First-principles data

ZrSeO3F2 (No. 62) | a learned potential, harmonic, at constant volume, on a structure that the potential relaxed and DFT didn't | harmonic vibrational heat capacity at T = 298 K using a machine-learning force field (MLFF) 133.0 J/(mol K)